Computed values

At the r2SCAN+U level, CaLuO₂Cl (P2/m) shows a volume of the unit cell of 167.5 Å³, a number of atoms in the cell of 10 and a volume per atom of 16.75 Å³.
According to GGA-PBE, ScBC₃ (Pbam) has a volume of the unit cell (Z = 4) of 178.4 Å³.
According to HSEsol, phenacite-type germanium nitride has a volume of the unit cell (Z = 2) of 169.1 Å³.
At the GGA-PBEsol level, AlBiFe₂O₆ (R3) shows a unit cell volume (hexagonal axes) of 315.7 Å³ and a number of atoms in the cell of 30.
According to MS-PBEl, CrAu₄ (C2/m) has a cell volume V (Z = 2) of 166.4 Å³.
According to r²SCAN, SrMg₃SiN₄ (I4₁/a) has a unit cell volume (144 atoms) of 1797 Å³.
At the r²SCAN level, Zn(NH₂)Cl (I4mm) shows a unit-cell volume of 656.0 Å³ and a number of atoms in the cell of 40.
According to r²SCAN, Cu₄GeO₄ (P4/mmm) has a unit cell volume of 118.3 Å³ and a number of formula units Z of 1.
At the HSE level, WPt₂Ni (P4/mmm) shows a unit-cell volume of 56.76 Å³ and a number of formula units Z of 1.
According to PET-MAD-S 1.6+D3(BJ) (machine-learned potential), BeHg3Zn2Se6 (Cm) has a cell volume V of 591.4 Å³ and a number of formula units Z of 2.
At the AM05 level, Bi₂TiAlO₆ (Amm2) shows a unit cell volume (20 atoms) of 233.4 Å³.
At the r2SCAN+D3(BJ) level, ruthenium tetroxide (C2/c) shows a volume of the unit cell of 291.0 Å³ and a number of formula units Z of 4.